First-principles data

Sn(NH2)2F2 in C2/m was studied in r2SCAN+rVV10, where its mean on site force constant (Sn) equals 436 N/m, its mean on site force constant (N) equals 651 N/m, its mean on site force constant (H) equals 259 N/m and its mean on site force constant (F) equals 104 N/m.
Within r2SCAN meta-GGA, trigonal Th<sub>2</sub>N<sub>2</sub>Se in P-3m1, no. 164 is found to have a mean on site force constant (Th) of 250 N/m, a mean on site force constant (N) of 164 N/m and a mean on site force constant (Se) of 91 N/m.